r²SCAN gives Ba3Sr2Si2N6 (C2/c) an electronic permittivity of 5.47, an ionic permittivity of 13.4, a refractive index of 2.34, a birefringence of 0.040, a reflectance below the gap of 0.161 and an electronic polarisability of 33.8 Å³ per formula unit.
r²SCAN predicts that La₄Co₂Sn₅ (C2/m) has a density of 7.19 g/cm³, an energy above competing phases of 76 meV/atom, a cohesive energy of 4.41 eV/atom and a states at Fermi level of 0.48 per eV per atom.
r²SCAN gives K₂Cu₃US₅ (Cmcm) a mean Bader basin volume (K) of 20.9 Å³, a mean Bader basin volume (Cu) of 12.9 Å³, a mean Bader basin volume (U) of 18.5 Å³ and a mean Bader basin volume (S) of 28.3 Å³.
HSE06 gives Ni2Sn3 (R-3c) a density of states within about 0.2 eV of the Fermi level of 0.353 states/eV per atom.